crystal, space group, functional, result
hexagonal Ag₆Ga₄Sr, P6̄m2, r²SCAN, bare conduction-electron plasma energy Ep 5.56 eV; lowest bare plasma energy over all polarisations 5.08 eV; energy of the lowest plasmon mode 10.04 eV; LSPR quality factor −ε′/ε″ (λ = 633 nm) 1.2; fraction of incident sunlight absorbed by an opaque specimen 24 %; VLT (10 nm film) 30 %
orthorhombic OsPa₂Si₂, Immm, r²SCAN, bare conduction-electron plasma energy Ep 3.91 eV; lowest bare plasma energy over all polarisations 2.97 eV; energy of the lowest plasmon mode 17.63 eV; LSPR quality factor −ε′/ε″ (λ = 633 nm) 0.17; fraction of incident sunlight absorbed by an opaque specimen 38 %; VLT (10 nm film) 21 %
tetragonal Ru₄Sn₆Sr, I4̄2m, r²SCAN, bare conduction-electron plasma energy Ep 1.17 eV; lowest bare plasma energy over all polarisations 1.03 eV; energy of the lowest plasmon mode 14.40 eV; fraction of incident sunlight absorbed by an opaque specimen 54 %; VLT (10 nm film) 25 %; hyperbolic bandwidth 0.00 eV
tetragonal CCoInSc₂, P4/mmm, r²SCAN, "bare conduction-electron plasma energy Ep 2.91 eV; energy of the lowest plasmon mode 14.39 eV; fraction of incident sunlight absorbed by an opaque specimen 48 %; VLT (10 nm film) 26 %; mean ε2 over 800–2500 nm (interband only, no Drude term) 25"
tetragonal Ga₃Pd₁₂Sn, P4/mmm, r²SCAN, bare conduction-electron plasma energy Ep 4.05 eV; lowest bare plasma energy over all polarisations 3.70 eV; LSPR quality factor −ε′/ε″ (λ = 633 nm) 0.22; fraction of incident sunlight absorbed by an opaque specimen 38 %; VLT (10 nm film) 15 %; hyperbolic bandwidth 0.00 eV
orthorhombic Bi₃LaY₂, Immm, r2SCAN+rVV10, "bare conduction-electron plasma energy Ep 1.79 eV; energy of the lowest plasmon mode 12.62 eV; fraction of incident sunlight absorbed by an opaque specimen 59 %; VLT (10 nm film) 33 %; hyperbolic bandwidth 0.00 eV; mean ε2 over 800–2500 nm (interband only, no Drude term) 9.7"
tetragonal HfMgRh₂, P4/mmm, r²SCAN, bare conduction-electron plasma energy Ep 2.97 eV; lowest bare plasma energy over all polarisations 2.63 eV; energy of the lowest plasmon mode 13.31 eV; LSPR quality factor −ε′/ε″ (λ = 633 nm) 0.33; fraction of incident sunlight absorbed by an opaque specimen 43 %; VLT (10 nm film) 33 %
orthorhombic Rh₄VZn₃, Pmmm, r²SCAN, bare conduction-electron plasma energy Ep 3.55 eV; lowest bare plasma energy over all polarisations 2.79 eV; energy of the lowest plasmon mode 18.73 eV; fraction of incident sunlight absorbed by an opaque specimen 39 %; VLT (10 nm film) 15 %; hyperbolic bandwidth 0.00 eV
tetragonal Co₂HfZn, P4/mmm, r²SCAN, bare conduction-electron plasma energy Ep 1.57 eV; lowest bare plasma energy over all polarisations 1.44 eV; energy of the lowest plasmon mode 15.49 eV; fraction of incident sunlight absorbed by an opaque specimen 44 %; VLT (10 nm film) 19 %; hyperbolic bandwidth 0.00 eV
cubic Ni₈RuS₈, Fm3̄m, r²SCAN, "bare conduction-electron plasma energy Ep 2.62 eV; energy of the lowest plasmon mode 4.35 eV; width of the transparency window above the plasmon 0.00 eV; fraction of incident sunlight absorbed by an opaque specimen 46 %; VLT (10 nm film) 21 %; mean ε2 over 800–2500 nm (interband only, no Drude term) 21"
Cu4Zn5Al, C2/m, r²SCAN, bare conduction-electron plasma energy Ep 7.08 eV; lowest bare plasma energy over all polarisations 5.96 eV; energy of the lowest plasmon mode 13.61 eV; LSPR quality factor −ε′/ε″ (λ = 633 nm) 1.2; fraction of incident sunlight absorbed by an opaque specimen 23 %; VLT (10 nm film) 26 %
tetragonal AgGa₃Y₂Zn₄, P4̄m2, r²SCAN, bare conduction-electron plasma energy Ep 5.13 eV; lowest bare plasma energy over all polarisations 4.93 eV; energy of the lowest plasmon mode 13.36 eV; LSPR quality factor −ε′/ε″ (λ = 633 nm) 0.06; fraction of incident sunlight absorbed by an opaque specimen 39 %; VLT (10 nm film) 26 %
tetragonal Pt₉Zn₂Zr, P4/mmm, r²SCAN, "bare conduction-electron plasma energy Ep 4.53 eV; lowest bare plasma energy over all polarisations 3.45 eV; fraction of incident sunlight absorbed by an opaque specimen 38 %; VLT (10 nm film) 11 %; hyperbolic bandwidth 0.00 eV; mean ε2 over 800–2500 nm (interband only, no Drude term) 37"
orthorhombic Au₇CaGa₂Sn₂, Cmmm, r²SCAN, bare conduction-electron plasma energy Ep 5.12 eV; lowest bare plasma energy over all polarisations 4.77 eV; energy of the lowest plasmon mode 11.63 eV; LSPR quality factor −ε′/ε″ (λ = 633 nm) 0.77; fraction of incident sunlight absorbed by an opaque specimen 26 %; VLT (10 nm film) 17 %
tetragonal AlRh₄Sc₅, P4/mmm, r²SCAN, bare conduction-electron plasma energy Ep 3.75 eV; lowest bare plasma energy over all polarisations 3.41 eV; energy of the lowest plasmon mode 11.89 eV; LSPR quality factor −ε′/ε″ (λ = 633 nm) 0.26; fraction of incident sunlight absorbed by an opaque specimen 43 %; VLT (10 nm film) 37 %
La3CuAg2, P4/mmm, r²SCAN, bare conduction-electron plasma energy Ep 4.59 eV; lowest bare plasma energy over all polarisations 3.91 eV; energy of the lowest plasmon mode 10.75 eV; LSPR quality factor −ε′/ε″ (λ = 633 nm) 0.25; fraction of incident sunlight absorbed by an opaque specimen 41 %; VLT (10 nm film) 33 %